crystal, symmetry, theory, volume of the unit cell (hexagonal axes) [Å³], number of formula units Z
rhombohedral AsIn5P2Sb2, R3m, MACE-MPA-0+D3(BJ) (machine-learned potential), 894.3, 3